glassy Si25.7Zr4Ti3.7O66.7 | r²SCAN+rVV10 (remark: a learned potential made the glass) | density 2.645 g/cm³ | Young's modulus 69.652 GPa | mean coordination of the cations 4.219 | mean bond length 1.708 Å | formation energy -3.056 eV/atom
In–Zn–Zr–O glass (26.5 at.% In, 9 at.% Zn, 5.3 at.% Zr and 59.3 at.% O) | r²SCAN+rVV10 (remark: a learned potential made the glass) | density 6.367 g/cm³ | Young's modulus 99.473 GPa | mean coordination of the cations 5.321 | mean bond length 2.123 Å | formation energy -2.005 eV/atom
Co-Pd compound Co4Pd5 (I4/mmm) | r²SCAN | density 10.61 g/cm³ | energy above competing phases 58 meV/atom | cohesive energy 4.34 eV/atom | states at Fermi level 0.64 per eV per atom
Mg5Nb4O15 (P-3c1) | r²SCAN | density 4.57 g/cm³ | energy above competing phases 210 meV/atom | cohesive energy 5.99 eV/atom
Cu3Mn3O16Te2 (Cm) | r²SCAN+U | density 5.40 g/cm³
LaSnH (Cmcm) | r²SCAN | density 6.73 g/cm³ | energy above competing phases -47 meV/atom | cohesive energy 4.01 eV/atom | states at Fermi level 0.23 per eV per atom
non-crystalline FeB (atomic ratio Fe:B = 66:34) | r²SCAN (remark: a learned potential made the glass) | density 7.085 g/cm³ | mean coordination 11.975 | mean bond length 2.388 Å | formation energy -0.053 eV/atom
MgMnTe2 (I-42d) | r²SCAN | density 4.25 g/cm³ | energy above competing phases 14 meV/atom | cohesive energy 3.19 eV/atom
F2O4TeZn2 (P42/mnm) | r²SCAN | density 5.82 g/cm³ | cohesive energy 3.66 eV/atom
NaN (Pnma) | r²SCAN | density 2.24 g/cm³ | cohesive energy 3.02 eV/atom
Ta-Cu-Al compound TaCu2Al3 (P4mm) | r²SCAN | density 7.427 g/cm³ | mean distance to the nearest neighbour 2.626 Å | lattice constant a 2.769 Å | lattice constant c 11.35 Å | mean distance from the Cu site to its 12 nearest neighbours 2.687 Å
zinc blende gallium bismide | r²SCAN+rVV10 | density 7.34 g/cm³ | energy above competing phases 5 meV/atom | cohesive energy 2.78 eV/atom | states at Fermi level 0.051 per eV per atom
AlAsGe2Si2 (Imm2) | r²SCAN | density 3.84 g/cm³ | energy above competing phases 42 meV/atom | cohesive energy 4.09 eV/atom
Al3B5PSb7 (Pmm2) | r²SCAN | density 4.989 g/cm³ | mean distance to the nearest neighbour 2.309 Å | lattice constant a 3.871 Å | lattice constant b 7.810 Å | lattice constant c 11.21 Å | mean distance from the B site to its 4 nearest neighbours 2.314 Å
Ba24Ca24Mg23P46Si3 (Cm) | LAK | density 3.26 g/cm³ | energy above competing phases 29 meV/atom
glassy Al25Hf7.4Nb4.4O63.2 | r²SCAN+rVV10 (remark: a learned potential made the glass) | density 5.08 g/cm³
PbBi3Te2 (P-3m1) | r²SCAN+rVV10 | density 9.00 g/cm³ | energy above competing phases 112 meV/atom | cohesive energy 2.75 eV/atom | states at Fermi level 0.62 per eV per atom
Y5Si3 (I4/mcm) | r²SCAN | density 4.52 g/cm³ | energy above competing phases 62 meV/atom | cohesive energy 5.05 eV/atom | states at Fermi level 0.93 per eV per atom; vs experiment: Y5Si3 (Mn5Si3 type, P63/mcm): density = 4.46 g/cm³
FeO5PdSb (P2/m) | r²SCAN+U+rVV10 | density 6.65 g/cm³ | energy above competing phases 40 meV/atom
gallium hydride (Ga5H9) (I4mm) | HSE06+D3 | density 2.444 g/cm³ | mean distance to the nearest neighbour 1.596 Å | shortest distance from Ga to its first shell of neighbours 1.521 Å | longest distance from Ga to its first shell of neighbours 1.530 Å
sodium strontium phosphide (NaSrP) (F-43m) | r²SCAN | density 2.70 g/cm³ | energy above competing phases 17 meV/atom | cohesive energy 3.06 eV/atom